Simulation summary

[DFT (PBEsol)] BaAl2S4 in Cccm: formation energy = -1.52 eV/atom
[rVV10] TaSnS4 in P2_1/m: formation energy = -0.80 eV/atom
[r2SCAN meta-GGA] Mn4InC2As in P-6m2: formation energy = -0.07 eV/atom
[r2SCAN meta-GGA] Cs4AgAu3 in Pmm2: formation energy = -0.27 eV/atom
[r2SCAN+rVV10] W2IrNi in Pmmm: formation energy = -0.09 eV/atom
[DFT (PBEsol)] Si3CGe2 in P-4m2: formation energy = 0.27 eV/atom
[r2SCAN+SOC] Lu4N3 in I4/mmm: formation energy = -1.70 eV/atom
[PET-OMAD-S (machine-learned potential)] InGa3Al3N7 in R3m: formation energy = -0.84 eV/atom
[DFT-LDA] CuSi2 in Fm-3m: formation energy = 0.13 eV/atom
[DFT (PBEsol)] Ba3Ta2TiO9 in P-3m1: formation energy = -3.14 eV/atom
[r2SCAN+rVV10] KBiMgS3 in P2_1/m: formation energy = -1.12 eV/atom
[MS2] CaAl2Te4 in P4/nbm (remark: doubtful: it includes the strain energy of another functional's geometry): formation energy = -0.86 eV/atom
[r2SCAN+rVV10] MoBr6 in R-3: formation energy = -0.50 eV/atom
[r2SCAN meta-GGA] Gd2H4Se in R-3m: formation energy = -1.10 eV/atom
[r2SCAN+rVV10] SrMgIn2 in Pnma: formation energy = -0.45 eV/atom
[r2SCAN meta-GGA] Mo2Cr3B4 in P21/c: formation energy = -0.41 eV/atom